DFT results

Formula	Symmetry	Case	Functional	Remark	Result
K₃SiF₇	#127	-	r2SCAN	-	Pugh ratio (K/G) 1.97; P-wave velocity VP 4.57 km s⁻¹; sound velocity vT (shear mode) 2.51 km s⁻¹; Debye sound velocity vD 2.80 km s⁻¹; Debye characteristic temperature 341 K; minimum lattice contribution to the thermal conductivity 0.89 W/(m K)
Ba₂SrBi₂	#36	hole transport	r2SCAN + SOC	The undoped crystal's own electrons and holes change the coefficient by 10 μV/K or more up to 10¹⁹ per cm³ at 900 K, and the second set's often at heavier doping and lower temperature too. Those values hang on the gap, and on giving electrons and holes the same relaxation time. r2SCAN usually makes a gap too narrow. HSE06 gives these bands a gap of 0.88 eV	thermoelectric power (TEP) at 300 K with doping of 1e+18 per cubic centimetre 473 μV K⁻¹; thermoelectric power (TEP) at 300 K with doping of 1e+19 per cubic centimetre 278 μV K⁻¹; thermoelectric power (TEP) at 300 K with doping of 1e+20 per cubic centimetre 103 μV K⁻¹; thermoelectric power (TEP) at 300 K with doping of 1e+21 per cubic centimetre 29 μV K⁻¹
MgZr₆Rh₅	#71	-	r2SCAN	-	ratio of absorption cross-section to particle volume for a small sphere suspended in water at wavelengths of 400 to 700 nm 17 μm²/μm³; ratio of absorption cross-section to particle volume for a small sphere suspended in water at wavelengths of 700 to 1350 nm 5.1 μm²/μm³
film of Hf₃Nb on SiO₂	-	-	r2SCAN with HSE06 band edges	a learned potential made the glass; doubtful	p-type SBH 5.49 eV
SrO (100) deposited on Cs₂PtC₂ (10-10)	-	-	r2SCAN+rVV10	-	ideal work of separation (W_sep) 0.234 J/m^2; shortest interfacial contact distance 3.24 angstrom; interfacial dipole shift 0.668 eV
amorphous Al76Hf18La6 oxide	-	-	r2SCAN with HSE06's shift	a learned potential made the glass	computed optical band gap Eg from the Tauc plot 5.958 eV; refractive index at a wavelength of 633 nm 1.793
La6In2Ga	P-62m	-	r2SCAN	-	mean Bader charge on lanthanum atoms 0.93 e; mean Bader charge on indium atoms -1.82 e; mean Bader charge on gallium atoms -1.94 e
palladium diphosphide	#15	electron transport	r2SCAN + SOC	The undoped crystal's own electrons and holes change the coefficient by 10 μV/K or more up to 10¹⁸ per cm³ at 600 K and up to 10¹⁹ at 900 K, and the second set's often at heavier doping and lower temperature too. Those values hang on the gap, and on giving electrons and holes the same relaxation time. r2SCAN usually makes a gap too narrow. HSE06 gives these bands a gap of 0.99 eV	(PF/τ)_max (300 K) 18 ×10¹⁰ W/(m K² s); (PF/τ)_max (600 K) 51 ×10¹⁰ W/(m K² s); (PF/τ)_max (900 K) 87 ×10¹⁰ W/(m K² s)
Y₂Ni₃Sn₅	#36	-	r2SCAN	-	average volume per atom 20.0 Å³/atom
Li2TeO3	P-1	-	r2SCAN+rVV10	-	effective mass of holes in a direction inclined at 26° to [011] 3.1 m₀; effective hole mass along a direction tilted 23° from the normal to the b–c plane 4.6 m₀; effective mass of holes in a direction inclined at 15° to [01−1] 11 m₀
AuSnF	#5	-	r2SCAN	-	ε2 at 3 eV excluding the intraband (Drude) term 9.7; ε2 at 5 eV excluding the intraband (Drude) term 3.9
C₈H₆Br₂HgN₄	#14	-	r2SCAN+rVV10 shifted to the HSE06 gap	-	long-wavelength index of refraction 1.92; electronic part of the relative permittivity (εel) 3.69; RI at 589 nm 1.99; long-wavelength refractive-index anisotropy 0.279; double refraction for 589 nm light 0.337; Abbe number 16
Cs₂PaI₈	#12	-	r2SCAN+rVV10	-	average volume per atom 54.7 Å³/atom
TlLaTiS₄	#11	-	r2SCAN+rVV10	-	principal EFG component Vzz at the Tl site 3.41 ×10²¹ V/m²; asymmetry parameter η of the Tl EFG tensor 0.87; principal EFG component Vzz at the La site 9.64 ×10²¹ V/m²; asymmetry parameter η of the La EFG tensor 0.45; absolute value of the nuclear quadrupole coupling constant of lanthanum 48.0 MHz; highest pure quadrupole resonance frequency of lanthanum 10.1 MHz
CrMn₃Ni₁₂	#123	-	r2SCAN	-	total magnetic moment per atom 1.26 μ_B/atom
La2Pt3SnGe4	P-4m2	-	r2SCAN	-	orbital-resolved DOS at EF for Ge 4p (eV⁻¹ per Ge atom) 0.21